Simulation summary

r2SCAN+rVV10 run on Na2PdO2 (space group C2/m) finished: D_calc = 4.83 g cm⁻³, energy relative to the most stable decomposition products = 30 meV/atom, E_coh = 3.70 eV per atom; vs experiment: Na2PdO2 (orthorhombic): density 4.6 g/cm³ (X-ray density, X-ray diffraction)
r2SCAN run on Re2RuRh2 (space group R3m) finished: D_calc = 16.05 g cm⁻³, E_coh = 6.55 eV per atom, D(E_F) = 1.04 per eV per atom